## Ba₃Bi₂O [Cmcm]
r2SCAN+rVV10 results
smallest principal value of ħω_p: 0.20 eV
intermediate-to-maximum principal plasma frequency ratio: 0.73
solar absorptance of a flat surface: 58 %
daylight transmittance at a film thickness of 10 nm: 61 %
LSPR quality factor −ε′/ε″ (λ = 633 nm): 0.00
633 nm reflectivity: 30 %

## Cu₅Te₄ [P3m1], wavelength: 633, thickness: 10
r²SCAN results
smallest principal value of ħω_p: 1.88 eV
intermediate-to-maximum principal plasma frequency ratio: 1
633 nm reflectivity: 36 %
LSPR quality factor −ε′/ε″ (λ = 633 nm): 0.00
CIELAB lightness: 60
a* value: 7

## RbOs2O6 [Fd-3m], wavelength: 633, thickness: 10
GGA-PBEsol results
smallest principal value of ħω_p: 2.48 eV
intermediate-to-maximum principal plasma frequency ratio: 1
transparency bandwidth above the lowest plasmon energy: 0.10 eV
633 nm reflectivity: 89 %
LSPR quality factor −ε′/ε″ (λ = 633 nm): 7.03
CIELAB lightness: 62

## Cs₂Au₆Br [P3̄], wavelength: 633, thickness: 10
r²SCAN results
smallest principal value of ħω_p: 0.32 eV
intermediate-to-maximum principal plasma frequency ratio: 1
transparency bandwidth above the lowest plasmon energy: 0.00 eV
633 nm reflectivity: 47 %
LSPR quality factor −ε′/ε″ (λ = 633 nm): 0.18
CIELAB lightness: 71

## Sr₂Ag₂Hg₂Nb₃O₁₀ [Cmmm]
r2SCAN+rVV10 results
smallest principal value of ħω_p: 0.05 eV
intermediate-to-maximum principal plasma frequency ratio: 0.92
solar absorptance of a flat surface: 65 %
daylight transmittance at a film thickness of 10 nm: 73 %
LSPR quality factor −ε′/ε″ (λ = 633 nm): 0.00
633 nm reflectivity: 26 %

## Ca4YN3 [R-3m]
r²SCAN results
smallest principal value of ħω_p: 0.37 eV
intermediate-to-maximum principal plasma frequency ratio: 1
solar absorptance of a flat surface: 70 %
daylight transmittance at a film thickness of 10 nm: 68 %
LSPR quality factor −ε′/ε″ (λ = 633 nm): 0.00
633 nm reflectivity: 18 %

## ZrTa₃S₈ [Pmma]
r²SCAN results
smallest principal value of ħω_p: 0.67 eV
intermediate-to-maximum principal plasma frequency ratio: 0.81
solar absorptance of a flat surface: 71 %
LSPR quality factor −ε′/ε″ (λ = 1064 nm): 0.00
1064 nm reflectivity: 26 %
reflectance difference between polarizations at 1064 nm: 32 points